First-principles data

RuTe2 in Pa-3 by GGA-PBEsol -> unit cell volume 259.2 Å³, number of formula units Z 4
Ti2TaZn in P4/mmm by PET-OMat-S (machine-learned potential) -> unit cell volume (4 atoms) 66.80 Å³
CaMg<sub>2</sub>N<sub>2</sub> in P-3m1 by r²SCAN -> unit cell volume (Z = 1) 65.15 Å³
In4P2AsSb in Pmm2 by GFN1-xTB (tight binding) -> cell volume 228.7 Å³, number of formula units Z 1
AgNi<sub>8</sub>CuSn<sub>2</sub> in P3m1 by PET-OMat-S (machine-learned potential) -> cell volume V 155.3 Å³, number of formula units Z 1
CsPt<sub>2</sub>Se<sub>3</sub> in R-3m by PET-OMAD-S+D3(BJ) (machine-learned potential) -> unit cell volume (hexagonal axes) 929.3 Å³, number of formula units Z 6
Ca<sub>2</sub>Ga<sub>2</sub>Al<sub>2</sub>Se<sub>7</sub>S in Pm by r²SCAN+rVV10 -> volume of the conventional unit cell 356.9 Å³, number of formula units Z 1
Na<sub>3</sub>PSe<sub>3</sub> in P2<sub>1</sub>3 by PET-OMAD-S (machine-learned potential) -> conventional cell volume 679.6 Å³, number of atoms in the cell 28
Rb2LiAlCl6 in Fm-3m by MACE-MPA-0 (machine-learned potential) -> volume of the conventional unit cell 998.5 Å³, number of formula units Z 4
Mg<sub>2</sub>WPd<sub>9</sub> in P4/mmm by HSE -> unit cell volume 181.5 Å³, number of formula units Z 1
MgGaF<sub>5</sub> in C2/c by MACE-MPA-0 (machine-learned potential) -> conventional cell volume (Z = 4) 348.6 Å³, volume per atom 12.45 Å³
AgInSn in Ima2 by HSE -> cell volume V 277.1 Å³, number of atoms in the cell 12
Zr<sub>2</sub>N in P4<sub>2</sub>/mnm by WC -> unit-cell volume (Z = 2) 95.28 Å³
Ti<sub>2</sub>VW<sub>3</sub> in P4/mmm by GGA-PBEsol -> unit cell volume (Z = 1) 90.41 Å³
RbCaF3 in Pm-3m by BEEF-vdW -> unit cell volume 94.95 Å³, number of atoms in the cell 5
GaAl in I4/mmm by GGA-PBEsol -> conventional cell volume (8 atoms) 137.5 Å³
ZrTi<sub>2</sub>Pd<sub>3</sub>Si<sub>3</sub> in P3m1 by r²SCAN -> volume of the unit cell 155.9 Å³, number of formula units Z 1
LaPt<sub>4</sub>B in P6/mmm by r²SCAN -> volume of the unit cell 200.8 Å³, number of formula units Z 2
LuBO<sub>3</sub> in P2<sub>1</sub>/m by r²SCANh -> cell volume 107.3 Å³, number of formula units Z 2, volume per atom 10.73 Å³
HfZrTi<sub>2</sub>O<sub>8</sub> in P-4m2 by SevenNet-0 (machine-learned potential) -> unit cell volume 129.4 Å³, number of formula units Z 1, volume per atom 10.78 Å³
MgAu<sub>6</sub>Zn<sub>5</sub> in Immm by r²SCAN -> unit cell volume (Z = 2) 381.4 Å³
Y<sub>2</sub>Hg<sub>2</sub>In in P4/mbm by GGA-PBEsol -> unit-cell volume 246.6 Å³, number of formula units Z 2
MgCd<sub>3</sub>SeTe<sub>3</sub> in P3m1 by GGA-PBEsol -> unit cell volume 259.3 Å³, number of formula units Z 1
Sr<sub>2</sub>Ni<sub>3</sub>O<sub>8</sub> in C2/m by r²SCAN+U -> volume of the conventional unit cell (Z = 2) 312.5 Å³
HfNbN<sub>2</sub> in Imma by r²SCAN -> unit cell volume 356.1 Å³, number of atoms in the cell 32
K<sub>2</sub>ZrCl<sub>2</sub>I<sub>4</sub> in C2/m by r²SCAN -> cell volume 682.8 Å³, number of formula units Z 2
TiH4As2O9 in I4 by r²SCAN -> unit cell volume (64 atoms) 672.6 Å³
Mg3Y2Cu in P63/mmc by r²SCAN -> conventional cell volume 279.2 Å³, number of formula units Z 2
FeSbS<sub>2</sub>Te<sub>2</sub> in P-6m2 by PET-OMat-S (machine-learned potential) (remark: doubtful: it relaxed to a cell whose proportions differ from the given one's by over 8%) -> unit-cell volume 140.1 Å³, number of atoms in the cell 6
TaNbCN in P-6 by PET-OMat-S (machine-learned potential) -> volume of the unit cell 143.7 Å³, number of formula units Z 3
K<sub>2</sub>Ba<sub>2</sub>V<sub>3</sub>F<sub>12</sub> in R-3 by r²SCAN+U -> cell volume V (hexagonal axes, 57 atoms) 890.3 Å³
CaZn2P2 in P-3m1 by r²SCAN -> unit cell volume 95.05 Å³, number of formula units Z 1